Calculated properties

- cubic CeAu2Al in Fm-3m, #225: DFT-LDA (remark: doubtful: the average over energy may be far from the value at the Fermi level itself, and can even change the other way) density of states within about 0.2 eV of the Fermi level 1.464 states/eV per atom
- Mg$_{5}$AsP$_{7}$ in Cm: DFT (PBEsol) (remark: doubtful) mean electronic relative permittivity 13.60, long-wavelength refractive index (mean over directions) 3.688
- a-Si–Te (30 at.% Si and 70 at.% Te): r2SCAN+rVV10 (remark: a learned potential made the glass) mean Born charge (Si) 1.67 e, mean Born charge (Te) -0.72 e
- AuBF$_{5}$ in P4/n: HSE06+D3(BJ) energy of formation -2.0 eV/atom
- Fe$_{3}$Pd$_{5}$ in P4/mmm, (110) surface, 5.7 Å film: DFT (PBEsol) surface energy 2.1 J/m2
- CrPS$_{4}$ in P-1: r2SCAN+rVV10 elastic constant (C24) -4.3 GPa, elastic constant (C25) 0.6 GPa, elastic constant (C26) -1.7 GPa, elastic constant (C34) -3.3 GPa, elastic constant (C35) -2.0 GPa, elastic constant (C36) 0.1 GPa
- ordered Hg$_{0.2}$Mg$_{0.8}$S$_{0.2}$Te$_{0.8}$ in R3m: DFT (PBEsol) elastic constant C13 27.32 GPa, elastic constant C33 64.81 GPa, elastic constant C44 10.71 GPa, Poisson's ratio (Hill average) 0.356, longitudinal speed of sound in a polycrystal 3.554 km/s, transverse speed of sound in a polycrystal 1.681 km/s
- FeAl$_{6}$ in Cmcm, point defect Na$_{\mathrm{Al}}$ (site 2 of 3), 1 in 24: HSE06 hybrid DFT substitution energy 1.5 eV
- ScPd$_{5}$Sn in P4/mmm: r2SCAN meta-GGA wavelength (dip in reflectance) 460 nm, reflectance (dip in reflectance) 56 %
- monoclinic HfO$_{2}$(111) on an α-Ge$_{3}$N$_{4}$(10-10) substrate: r2SCAN+rVV10 work of separation 1.57 J/m², shortest distance across 1.75 Å, interface dipole -0.430 eV
- ordered PbSe$_{0.75}$Te$_{0.25}$ in Cmmm: r2SCAN+SOC energy of formation -0.5 eV/atom
- SrGa2Al6 in P4/mmm: r2SCAN meta-GGA nearest neighbours (Ga–Ga) 2.62 Å, nearest neighbours (Ga–Al) 2.64 Å, nearest neighbours (Al–Al) 2.84 Å, nearest neighbours (Sr–Ga) 3.22 Å
- K$_{2}$Ag$_{2}$PaSe$_{4}$ in C2/m: r2SCAN+rVV10 mean electron mass 4.20 m_e
- Sb2S2Se in R-3m, at 2 GPa: r2SCAN+D3(BJ) lowest optical phonon at the zone centre (negative if imaginary) 59.58 cm⁻¹
- Sc$_{6}$Fe$_{3}$Zn$_{3}$B$_{2}$C in C2/m: r2SCAN meta-GGA density 4.632 g/cm³, mean distance to the nearest neighbour 2.248 Å, lattice constant a 9.897 Å, lattice constant b 6.558 Å, lattice constant c 7.529 Å, β of the conventional cell 101.9 °
- tetragonal Ta$_{5}$Si$_{3}$, (101) surface, top layer Ta, then Si: r2SCAN meta-GGA work function 4.1 eV
- C$_{7}$H$_{7}$NO$_{5}$U in P-1: r2SCAN+rVV10 hole mass (at 23° from [01−1]) 2.3 m_e, hole mass (at 10° from [10−1]) 3.4 m_e, hole mass (at 29° from the normal to the bc plane) 13 m_e
- TiNb2Mn4Al in P4/mmm: r2SCAN meta-GGA states at Fermi level 0.73 per eV per atom
- CaMg$_{5}$Sn$_{2}$ in Immm: r2SCAN meta-GGA states at the Fermi level per eV per atom of its element (Ca 3d) 0.33, states at the Fermi level per eV per atom of its element (Sn 5s) 0.038, states at the Fermi level per eV per atom of its element (Sn 5p) 0.36
- La$_{3}$Hf in I4/mmm: r2SCAN meta-GGA absorption of a small sphere in water (400 to 700 nm) 13 μm²/μm³, absorption of a small sphere in water (700 to 1350 nm) 3.0 μm²/μm³
- Ti$_{2}$PdAu in P4/mmm: r2SCAN meta-GGA log moment slope with log volume 0.89, hydrostatic bulk modulus 153 GPa
- ScHfCo$_{2}$ in Fm-3m: r2SCAN meta-GGA states at Fermi level with spin-orbit coupling 0.37 per eV per atom, cohesive energy with spin-orbit coupling 5.21 eV/atom
- LiMnUSe$_{4}$ in Imma: r2SCAN+rVV10 volume 24 Å³/atom
- BaAg2S2 in P-3m1, interstitial S: r2SCAN with HSE06 band edges transition level above valence band (0/-2) 1.73 eV, transition level below conduction band (0/-2) 0.24 eV